First-principles data

| Compound | Space group | Case | Theory | Remark | Result |
|---|---|---|---|---|---|
| thortveitite-type indium pyrosilicate | - | substitutional Cl impurity at the O site, 2c site at fractional coordinates (0, 0, 0.5), growth optimized for forming this defect | r2SCAN with HSE06 band edges | further charges may be stable | E$_f$(q = 0, E$_F$ = E$_{VBM}$) 3.85 eV |
| weberite-type Y$_3$TaO$_7$ | C222$_1$, #20 | Ta-on-Y antisite defect, 8c site at fractional coordinates (0.23, 0.27, 0.26), growth optimized for forming this defect | r2SCAN with HSE06 band edges | further charges may be stable | E$_f$(q = +2, E$_F$ = E$_{VBM}$) -6.37 eV; E$_f$(q = +1, E$_F$ = E$_{VBM}$) -2.34 eV; E$_f$(q = 0, E$_F$ = E$_{VBM}$) 1.37 eV; E$_f$(q = -1, E$_F$ = E$_{VBM}$) 5.80 eV; E$_f$(q = -2, E$_F$ = E$_{VBM}$) 10.14 eV; E$_f$(q = -3, E$_F$ = E$_{VBM}$) 14.42 eV |
| Zn2Si2As3P | C2 | Al on Zn's site, in the growth that favours it most | r2SCAN with HSE06 band edges | - | E$_f$(q = +1, E$_F$ = E$_{VBM}$) -0.45 eV; E$_f$(q = 0, E$_F$ = E$_{VBM}$) 1.31 eV; E$_f$(q = -1, E$_F$ = E$_{VBM}$) 3.33 eV |
| Ca2MgAs2 | Cmc21 | Mg on Ca's site, site 4a at 0 0.03 0, in the growth that favours it most | r2SCAN+rVV10 with HSE06 band edges | - | E$_f$(q = 0, E$_F$ = E$_{VBM}$) 0.73 eV |
| Cu2BeSiTe4 | I-42m | P on Si's site, in the growth that favours it most | r2SCAN+rVV10 with HSE06 band edges | - | E$_f$(q = +1, E$_F$ = E$_{VBM}$) 1.56 eV; E$_f$(q = 0, E$_F$ = E$_{VBM}$) 1.73 eV; E$_f$(q = -1, E$_F$ = E$_{VBM}$) 2.29 eV |
| TlBiS2 | R-3m | S on Bi's site, in the growth that favours it most | r2SCAN+rVV10 with HSE06 band edges | - | E$_f$(q = +1, E$_F$ = E$_{VBM}$) 1.21 eV; E$_f$(q = 0, E$_F$ = E$_{VBM}$) 1.36 eV; E$_f$(q = -1, E$_F$ = E$_{VBM}$) 1.57 eV |
| AgTaS$_3$ | Cmcm, #63 | substitutional Cl impurity at the S site, 4c site at fractional coordinates (0, 0.9, 0.25), growth optimized for forming this defect | r2SCAN with HSE06 band edges | - | E$_f$(q = +1, E$_F$ = E$_{VBM}$) 0.83 eV; E$_f$(q = 0, E$_F$ = E$_{VBM}$) 1.19 eV |
| Ba$_2$ZnBi$_2$ | Ibam, #72 | substitutional Al impurity at the Zn site, at the allowed chemical potentials that minimize its formation energy | r2SCAN+rVV10 with HSE06 band edges | - | E$_f$(q = +1, E$_F$ = E$_{VBM}$) 0.01 eV; E$_f$(q = 0, E$_F$ = E$_{VBM}$) 0.54 eV |